According to r2SCAN, intrinsic part, bands filled at 300 K, Ti2P (space group Pnma) has a r²SCAN intrinsic SHC for a spin current polarized along its flow direction of 19 ħ/e S/cm and a r2SCAN SHC of -44 ħ/e S/cm.
According to r2SCAN, intrinsic part, bands filled at 300 K, ordered Hf0.2Zr0.8C (space group I4/mmm) has a r²SCAN intrinsic SHC for a spin current polarized along its flow direction of 149 ħ/e S/cm and a r2SCAN SHC of -218 ħ/e S/cm.
According to r2SCAN, intrinsic part, bands filled at 300 K, AgSbTe (space group C2/m) has a r²SCAN intrinsic SHC for a spin current polarized along its flow direction of 110 ħ/e S/cm and a r2SCAN SHC of 180 ħ/e S/cm.